First-principles data

Crystal & Space group & Theory & Volume of the unit cell [Å³] & Number of atoms in the cell \\
\hline
TlLuSe$_2$ & Fd$\bar{3}$m, no. 227 & r²SCAN+rVV10 & 1751 & 64 \\